Computed values

Compound; Symmetry; System; Functional; Remark; Result
rhombohedral Sc2C; R-3m; -; r²SCAN+D4; -; bulk modulus 88 GPa
monoclinic Rh2IrV3; C2/m; -; DFT-HSE06; -; lowest optical phonon at the zone centre (negative if imaginary) -124.7 cm⁻¹
rhombohedral Rb3CO3F; R-3c; -; DFT-r2SCAN; -; "shear modulus 11.9 GPa; Young's modulus 31.4 GPa; Poisson ratio 0.32; density 3.72 g/cm³; hydrostatic bulk modulus 29.1 GPa; universal anisotropy index 0.11"
monoclinic H4FeO2Br2; C2/m; -; AM05+U+SOC; doubtful; mean electron effective mass 1.82 electron masses
Fe4OF6; C2/c; -; r²SCAN+U shifted to the HSE06 gap; -; "refractive index at 589 nm (at 40° from c) 1.67; refractive index at 589 nm (along b) 1.67; refractive index at 589 nm (at 42° from a) 1.69"
F-43m CdTe(100) on Fm-3m BaSe(100); -; -; r²SCAN+rVV10 with HSE06 band edges; -; "valence offset (film less substrate) 0.856 eV; conduction offset (film less substrate) -0.520 eV"
ScIrCoGe; F-43m; -; DFT-PBEsol; -; bulk modulus 190 GPa
tetragonal HgZnCuBSe4; I-4; -; PET-OMAD-S (machine-learned potential); -; lowest optical phonon at the zone centre (negative if imaginary) 41.22 cm⁻¹
cubic Rh7Lu4Ge6; Im-3m; -; DFT-r2SCAN; -; "shear modulus 90.3 GPa; Young's modulus 227 GPa; Poisson ratio 0.26; density 10.9 g/cm³; hydrostatic bulk modulus 156 GPa; universal anisotropy index 0.06"
cubic FeRuZrGe; F-43m; -; DFT-r2SCAN; without LO-TO splitting; highest zone-center phonon frequency 242 cm⁻¹
cubic Co3Fe5; Im-3m; -; DFT-r2SCAN; -; "tensile strain at the peak stress 22 %; ideal tensile strength along a cube axis 19.1 GPa"
NpPu4O10; I4/m; -; r²SCAN+U; -; "nearest neighbours (Pu–O) 2.34 Å; nearest neighbours (Np–O) 2.35 Å"
tetragonal PtIrLaGe2; P4/nmm; -; DFT-HSE06; -; calculated band gap 0.00 eV
Na2PdPtIn4; Amm2; -; DFT-r2SCAN; -; calculated band gap 0.00 eV
monoclinic Ca5BaTe6; C2/m; -; r²SCAN+rVV10; -; calculated band gap 1.86 eV
monoclinic Ca2TiO9P2; Cc; -; DFT-r2SCAN; -; "shear modulus 42.2 GPa; Young's modulus 112 GPa; Poisson ratio 0.33; density 3.47 g/cm³; hydrostatic bulk modulus 105 GPa; universal anisotropy index 1.9"
orthorhombic Eu3Ba3NaSi6O20; Ama2; -; DFT-r2SCAN; -; "energy above hull 0.0 meV/atom; cohesive energy 6.16 eV/atom; density 4.65 g/cm³"
Ag6InGa5; C2/m; -; DFT-r2SCAN; -; "interband ε2 (3 eV) 7.5; interband ε2 (5 eV) 4.3"
orthorhombic Al2EuGe; Pnma; -; DFT-r2SCAN; -; "electrons per atom (filled shells, Eu 5d) 1.8; band centre from the Fermi level (filled shells, Eu 5d) -3.04 eV; electrons per atom (filled shells, Eu 4f) 6.8; band centre from the Fermi level (filled shells, Eu 4f) -0.43 eV; electrons per atom (filled shells, Al 3p) 2.0; band centre from the Fermi level (filled shells, Al 3p) -3.72 eV"
trigonal Zr3HfMgY2Li2N8; P3m1; spin-orbit: if heavy; Ziman's formula (on r²SCAN's electron-phonon coupling, with PBEsol's spin-orbit correction); -; rise of the phonon-limited resistivity with temperature at 300 K in r2SCAN, with any correction for spin-orbit coupling 0.467 % per K
monoclinic ReTl2I2Cl4; C2/m; -; r²SCAN+rVV10; -; net magnetic moment 0.00 μB per atom
Ti3Nb3Pt2; R32; -; DFT-r2SCAN; -; "quadrupole coupling size (Nb) 94.4 MHz; highest NQR line (Nb) 15.7 MHz"
hexagonal Al2PtPdZr2; P-6m2; -; DFT-r2SCAN; -; bulk modulus 143 GPa
cubic AgPoF6; Fm-3m; -; DFT-r2SCAN; -; "reflectance (450 nm) 0.0 %; reflectance (550 nm) 5 %; reflectance (633 nm) 57 %; reflectance (650 nm) 69 %"